Ni2CoCl6 in C2/m by r2SCAN+U+rVV10 → electron effective mass m* (in-plane) 22 m_0, electron DOS mass m_de 21 m_0, conduction band effective density of states N_c at 300 K 2.4e+21 cm^-3, E(next same-spin CB) − E(lowest CB) 0.00 eV, hole effective mass 2.9 m_0, in-plane effective mass of holes 1.9 m_0
LiCrBr4 in P2/m by r2SCAN+U+rVV10 → electron effective mass m* (in-plane) 1.9 m_0, electron DOS mass m_de 9.5 m_0, conduction band effective density of states N_c at 300 K 7.3e+20 cm^-3, E(next same-spin CB) − E(lowest CB) 0.34 eV, hole effective mass 1.7 m_0, in-plane effective mass of holes 1.2 m_0